DFT results

Compound  Space group  Theory  ΔE_hull [meV per atom]  E_coh [eV atom⁻¹]  Density of states at the Fermi level [per eV per atom]  Bare Sommerfeld coefficient [mJ/(mol K²)]  Calculated density [g/cm³]  E_form (SOC) [eV atom⁻¹]
HfTiPd14  P4/mmm, no. 123  r2SCAN  33  4.69  0.87  32.6  11.75  -0.411